DFT results

Calculations on SrCaBr4 in R-3m with MACE-MPA-0 (machine-learned potential) yield a unit cell volume (hexagonal axes) of 584.3 Å³, a number of formula units Z of 3 and a volume per atom of 32.46 Å³.
With PET-OMat-S (machine-learned potential), we obtain for CoNi2Si6 in Immm a volume of the unit cell (18 atoms) of 234.8 Å³.
With r²SCAN, we obtain for Ga<sub>2</sub>B<sub>4</sub>As<sub>3</sub>Sb<sub>3</sub> in P3m1, #156 a cell volume V of 226.4 Å³ and a number of atoms in the cell of 12.
With MACE-MPA-0 (machine-learned potential), we obtain for β-magnesium pyrovanadate a cell volume of 281.9 Å³ and a number of atoms in the cell of 22.
With HSE, we obtain for wurtzite zinc sulfide a unit cell volume of 80.00 Å³, a number of formula units Z of 2 and a volume per atom of 20.00 Å³.
With r²SCAN, we obtain for Be<sub>2</sub>CaN<sub>2</sub> in I4/mcm, #140 a unit-cell volume (60 atoms) of 639.6 Å³.
With GGA-PBEsol, we obtain for RhVSb in F-43m, #216 a unit cell volume of 216.1 Å³ and a number of atoms in the cell of 12.
Calculations on Al<sub>3</sub>InP<sub>4</sub> in Amm2, #38 with PET-MAD-S 1.6+D3(BJ) (machine-learned potential) yield a volume of the unit cell (16 atoms) of 343.0 Å³ and a volume per atom of 21.44 Å³.
With GGA-PBE, we obtain for Pr2VCrO6 in P4/mmm a cell volume V (10 atoms) of 116.5 Å³ and a volume per atom of 11.65 Å³.
Calculations on ReW<sub>2</sub>Ta in Pnma, #62 with GGA-PBE yield a cell volume (Z = 4) of 260.3 Å³.
Calculations on Ni<sub>6</sub>Ca<sub>2</sub>P<sub>5</sub> in I4/mmm, #139 with r²SCAN yield a unit cell volume (26 atoms) of 350.7 Å³.
Calculations on Ti3Ag3Au in Cmcm with GGA-PBEsol yield a volume of the conventional unit cell (28 atoms) of 459.6 Å³.
Calculations on Zr<sub>2</sub>H<sub>2</sub>O<sub>3</sub> in R-3m, #166 with vdW-DF3-opt2 yield a cell volume V (hexagonal axes, 21 atoms) of 229.1 Å³ and a volume per atom of 10.91 Å³.
With r²SCAN, we obtain for V<sub>3</sub>BaNS<sub>4</sub> in P2<sub>1</sub>, #4 a volume of the conventional unit cell of 374.8 Å³ and a number of formula units Z of 2.
With GGA-PBE, we obtain for In<sub>2</sub>AlScO<sub>6</sub> in R3, #146 a unit cell volume (hexagonal axes) of 353.6 Å³ and a number of formula units Z of 3.
Calculations on Zr6Hg2O in Fm-3m with r²SCAN yield a unit cell volume of 712.1 Å³, a number of formula units Z of 4 and a volume per atom of 19.78 Å³.
With GAM, we obtain for Zn<sub>3</sub>AsCl<sub>3</sub> in Pm, #6 a cell volume V of 194.4 Å³ and a number of atoms in the cell of 7.
With r²SCAN, we obtain for TaSnO<sub>3</sub> in C2, #5 a volume of the unit cell of 335.3 Å³ and a number of formula units Z of 4.
Calculations on chalcopyrite copper indium telluride with LDA yield a unit cell volume of 454.4 Å³, a number of atoms in the cell of 16 and a volume per atom of 28.40 Å³.
Calculations on PbV<sub>3</sub> in Cmcm, #63 with HSE yield a conventional cell volume (16 atoms) of 252.1 Å³.
Calculations on Cu4TiTe3S in Cm with GGA-PBEsol yield a cell volume V (Z = 2) of 381.6 Å³.
Calculations on LiFeSe2 in Pc with r2SCAN+rVV10 yield a cell volume V (Z = 2) of 182.1 Å³ and a volume per atom of 22.76 Å³.
Calculations on Ni<sub>4</sub>SiB in Pnma, #62 with r²SCAN yield a unit cell volume (24 atoms) of 232.8 Å³ and a volume per atom of 9.700 Å³.
With PBE+D3(BJ), we obtain for SnO (tin monoxide) in Pmn2<sub>1</sub>, #31 a cell volume (Z = 2) of 74.85 Å³ and a volume per atom of 18.71 Å³.